compound	symmetry	system	functional	γ [mJ/(mol K²)]
Ru₃Co₂Rh₃	Pmm2, no. 25	-	PBEsol+DMFT	44.400
TiAu₃Zn₂(110)	P4/mmm, no. 123	4.3 Å slab	PBEsol+DMFT	26.058
L11 PtCo	R-3m	-	PBEsol+DMFT	88.82
VWAgPt	Pmmm, no. 47	-	PBEsol+DMFT	11.580